Calculated properties

formula  space group  system  theory  remark  result
wurtzite BP  P63mc  Sn on B's site  a hydrogen-like model (on r2SCAN's band mass)  a hydrogen-like estimate  defect's donor level by HSE06, below the conduction-band bottom 0.06 eV; defect's deepest level by HSE06, from the nearer band edge 0.06 eV
SrIn$_2$Te$_2$Se$_2$  Cccm, #66  In-site W (WIn)  the study of a defect in HSE06 (with r2SCAN+rVV10's lattice and size correction)  -  defect's donor level by HSE06, below the conduction-band bottom 0.66 eV; defect's acceptor level by HSE06, above the valence-band top 2.04 eV; defect's deepest level by HSE06, from the nearer band edge 0.66 eV